DFT results

- Ca2AlTaO6 (P21/c), holes: HSE06 + SOC Seebeck coefficient at 900 K (doping 1e+18 per cm³) 898 μV/K, Seebeck coefficient at 900 K (doping 1e+19 per cm³) 700 μV/K, Seebeck coefficient at 900 K (doping 1e+20 per cm³) 501 μV/K, Seebeck coefficient at 900 K (doping 1e+21 per cm³) 304 μV/K